single-layer Bi<sub>2</sub>Te<sub>3</sub> in contact with TiC(100) by r2SCAN+rVV10 => unrelaxed work of separation W<sub>sep</sub> 0.429 J/m2, interface distance d 3.084 Å, work function Φ of the contact 4.612 eV, vacuum level shift on adding the 2D layer -0.031 eV
monolayer ZrSe3 on Cu(111) by r2SCAN+rVV10 (remark: the sheet didn't stay whole) => unrelaxed work of separation W<sub>sep</sub> 1.493 J/m2, interface distance d 2.326 Å, work function Φ of the contact 4.960 eV, vacuum level shift on adding the 2D layer -0.010 eV
single-layer GeSe in contact with Mo(100) by r2SCAN+rVV10 (remark: the sheet didn't stay whole) => unrelaxed work of separation W<sub>sep</sub> 4.761 J/m2, work function Φ of the contact 3.917 eV, vacuum level shift on adding the 2D layer 0.698 eV
single-layer Bi<sub>2</sub>Te<sub>3</sub> in contact with TaC(100) by r2SCAN+rVV10 => unrelaxed work of separation W<sub>sep</sub> 0.661 J/m2, interface distance d 3.044 Å, work function Φ of the contact 3.643 eV, vacuum level shift on adding the 2D layer 0.514 eV
single-layer ZrSe<sub>3</sub> in contact with Nb<sub>2</sub>CS<sub>2</sub> by r2SCAN+rVV10 => unrelaxed work of separation W<sub>sep</sub> 0.330 J/m2, interface distance d 3.32 Å, work function Φ of the contact 5.61 eV, vacuum level shift on adding the 2D layer -0.199 eV
single-layer arsenene in contact with VS<sub>2</sub> by r2SCAN+rVV10 => unrelaxed work of separation W<sub>sep</sub> 0.290 J/m2, interface distance d 3.27 Å, work function Φ of the contact 5.68 eV, vacuum level shift on adding the 2D layer -0.528 eV
single-layer PtSe<sub>2</sub> in contact with ZrSiSe by r2SCAN+rVV10 => unrelaxed work of separation W<sub>sep</sub> 0.283 J/m2, interface distance d 3.35 Å, work function Φ of the contact 4.90 eV, vacuum level shift on adding the 2D layer 0.155 eV
single-layer BiOCl in contact with Pb(100) by r2SCAN+rVV10 => unrelaxed work of separation W<sub>sep</sub> 0.259 J/m2, interface distance d 3.349 Å, work function Φ of the contact 3.925 eV, vacuum level shift on adding the 2D layer 0.432 eV
single-layer HfS<sub>2</sub> in contact with Al(100) by r2SCAN+rVV10 => unrelaxed work of separation W<sub>sep</sub> 0.407 J/m2, interface distance d 2.96 Å, work function Φ of the contact 4.38 eV, vacuum level shift on adding the 2D layer 0.755 eV
single-layer ZrS<sub>3</sub> in contact with Ti<sub>3</sub>C<sub>2</sub>Cl<sub>2</sub> by r2SCAN+rVV10 => unrelaxed work of separation W<sub>sep</sub> 0.273 J/m2, interface distance d 3.34 Å, work function Φ of the contact 4.38 eV, vacuum level shift on adding the 2D layer 0.428 eV
monolayer MoSe2 on NiAl(110) by r2SCAN+rVV10 => unrelaxed work of separation W<sub>sep</sub> 0.743 J/m2, interface distance d 2.485 Å, work function Φ of the contact 4.901 eV, vacuum level shift on adding the 2D layer -0.423 eV
monolayer GaSe on In(001) by r2SCAN+rVV10 => unrelaxed work of separation W<sub>sep</sub> 0.315 J/m2, interface distance d 3.35 Å, work function Φ of the contact 3.98 eV, vacuum level shift on adding the 2D layer 0.0456 eV
single-layer MoSSe (S side down) in contact with Rh(110) by r2SCAN+rVV10 => unrelaxed work of separation W<sub>sep</sub> 1.738 J/m2, interface distance d 2.077 Å, work function Φ of the contact 4.588 eV
monolayer HfS2 on graphite by r2SCAN+rVV10 => unrelaxed work of separation W<sub>sep</sub> 0.305 J/m2, interface distance d 3.368 Å, work function Φ of the contact 4.335 eV, vacuum level shift on adding the 2D layer 0.796 eV
single-layer ZrSe<sub>2</sub> in contact with Au(100) by r2SCAN+rVV10 => unrelaxed work of separation W<sub>sep</sub> 0.722 J/m2, interface distance d 2.63 Å, work function Φ of the contact 5.18 eV, vacuum level shift on adding the 2D layer -0.0588 eV
single-layer PbI<sub>2</sub> in contact with Ta(110) by r2SCAN+rVV10 (remark: the sheet didn't stay whole) => unrelaxed work of separation W<sub>sep</sub> 2.24 J/m2, interface distance d 2.33 Å, work function Φ of the contact 4.93 eV, vacuum level shift on adding the 2D layer -0.551 eV